DFT results

Crystal & Symmetry & Functional & Calculated E_g (HISS) [eV] & Calculated difference between the lowest direct and fundamental band gaps (E_dir − E_g) in HISS [eV] \\
\hline
ZnAl2SiN4 & P-42m & HISS & 4.95 & 0.00 \\